{"compound": "Cs2KCd2Cl7", "space_group": "#139", "method": "r²SCAN+rVV10", "unit-cell volume [Å³]": 727.9, "number of atoms in the cell": 24, "volume per atom [Å³]": 30.33}
{"compound": "Ti2FeN", "space_group": "#129", "method": "r²SCAN", "unit cell volume [Å³]": 365.4, "number of atoms in the cell": 32}
{"compound": "Cs8Cd8MnIn7F48", "space_group": "#2", "method": "r²SCAN", "unit-cell volume [Å³]": 1284, "number of atoms in the cell": 72, "volume per atom [Å³]": 17.84}
{"compound": "In2Ga2MgCdO8", "space_group": "Cm", "method": "GGA-PBEsol", "unit cell volume [Å³]": 343.4, "number of formula units Z": 2}
{"compound": "LaCr2AlO6", "space_group": "#146", "method": "r²SCAN", "remark": "not the ground state", "conventional cell volume (hexagonal axes, Z = 3) [Å³]": 323.3}
{"compound": "LuZn2GaO5", "space_group": "P63/mmc", "method": "r²SCAN", "unit cell volume [Å³]": 215.5, "number of atoms in the cell": 18}
{"compound": "WFe3Si2", "space_group": "P4/mmm", "method": "GGA-PBEsol", "cell volume [Å³]": 66.10, "number of atoms in the cell": 6}
{"compound": "In2GaAl2N5", "space_group": "Cm", "method": "LDA", "volume of the unit cell [Å³]": 244.3, "number of formula units Z": 2}
{"compound": "SrNiGa3", "space_group": "I4mm", "method": "HSE", "unit cell volume (10 atoms) [Å³]": 193.4}
{"compound": "RbCuC2", "space_group": "#131", "method": "PET-OMat-S (machine-learned potential)", "unit cell volume (8 atoms) [Å³]": 205.8}
{"compound": "Zr3CoPtNiAl3", "space_group": "#174", "method": "r²SCAN", "unit cell volume (Z = 1) [Å³]": 147.2}
{"compound": "LuScAl2O6", "space_group": "#11", "method": "r²SCAN", "unit cell volume (20 atoms) [Å³]": 192.4}
{"compound": "Yb(CH3ON)2(HCO2)3", "space_group": "#5", "method": "r²SCAN", "conventional cell volume (Z = 2) [Å³]": 484.0}
{"compound": "CdSnO2", "space_group": "P4mm", "method": "PBE+D3", "conventional cell volume (4 atoms) [Å³]": 69.75}
{"compound": "HfMn2", "space_group": "#194", "method": "SevenNet-0 (machine-learned potential)", "unit cell volume (Z = 4) [Å³]": 169.6}
{"compound": "hexagonal lithium phosphide", "method": "GGA-PBE", "conventional cell volume (8 atoms) [Å³]": 116.7}
{"compound": "V2CrAs4", "space_group": "C2/m", "method": "r²SCAN", "unit cell volume (Z = 2) [Å³]": 243.2}
{"compound": "MgGa2S3Se", "space_group": "#1", "method": "GGA-PBEsol", "cell volume (Z = 1) [Å³]": 158.0}
{"compound": "CoFe", "space_group": "#187", "method": "PET-OMat-S (machine-learned potential)", "conventional cell volume [Å³]": 19.99, "number of atoms in the cell": 2}
{"compound": "TlAgSe2", "space_group": "P-31m", "method": "vdW-DF-cx", "unit cell volume (24 atoms) [Å³]": 662.6}
{"compound": "Ir2PdGa3", "space_group": "#123", "method": "GGA-PBEsol", "volume of the conventional unit cell [Å³]": 83.92, "number of formula units Z": 1, "volume per atom [Å³]": 13.99}
{"compound": "CuTl2PS2", "space_group": "#119", "method": "r²SCAN", "cell volume [Å³]": 288.7, "number of atoms in the cell": 12}
{"compound": "Zn5S2SeTe2", "space_group": "R3m", "method": "Stillinger-Weber (force field)", "unit-cell volume (hexagonal axes) [Å³]": 718.0, "number of atoms in the cell": 30, "volume per atom [Å³]": 23.93}
{"compound": "Dy8Si8O27", "space_group": "#10", "method": "r²SCAN", "unit cell volume [Å³]": 567.6, "number of formula units Z": 1}
{"compound": "Sr3Mn2As3H", "space_group": "#189", "method": "r²SCAN", "unit cell volume [Å³]": 226.0, "number of formula units Z": 1}
{"compound": "Cs2TlAgBr6", "space_group": "#225", "method": "r²SCAN0", "unit cell volume (Z = 4) [Å³]": 1376}
{"compound": "MgHgS2", "space_group": "#115", "method": "PET-MAD-S 1.6+D3(BJ) (machine-learned potential)", "unit cell volume (4 atoms) [Å³]": 95.76}
{"compound": "cubic BaFeO3", "space_group": "Pm-3m", "method": "GGA-PBEsol", "cell volume V (Z = 1) [Å³]": 58.87, "volume per atom [Å³]": 11.77}
{"compound": "Sc5Ru6Sb", "space_group": "#71", "method": "r²SCAN", "volume of the unit cell [Å³]": 389.5, "number of formula units Z": 2, "volume per atom [Å³]": 16.23}
{"compound": "TiSi2O6", "space_group": "#21", "method": "PBE+U", "unit-cell volume (Z = 2) [Å³]": 289.0}
{"compound": "W6Mn11C5", "space_group": "#12", "method": "GGA-PBE", "unit-cell volume [Å³]": 477.4, "number of formula units Z": 2}
{"compound": "Cu2C3S3", "space_group": "P-1", "method": "r²SCAN", "conventional cell volume [Å³]": 235.4, "number of formula units Z": 2}